We ran PET-OMAD-S (machine-learned potential) on KAg3Cl4 [Pm-3m] (remark: doubtful: the cell and its end members may not have kept one structure) and found that its AgCl–KCl mixing energy (Fm-3m endmembers as reference) is 64.86 meV per atom.